First-principles data

According to DFT (r2SCAN), Mn₁₁Ge₈ in Pnma, No. 62 has a calculated band-gap energy of 0.00 eV. At the r²SCAN+rVV10 level, Sr₆P₃N in R3̄, No. 148 (at 300 kelvin) shows a lattice thermal conductivity along the a axis within a single 100 nm grain of 1.6 W m⁻¹ K⁻¹, a phonon thermal conductivity in the b direction inside one 100 nm grain of 1.6 W m⁻¹ K⁻¹ and a κ_L ∥ c (within one 100 nm grain) of 1.7 W m⁻¹ K⁻¹.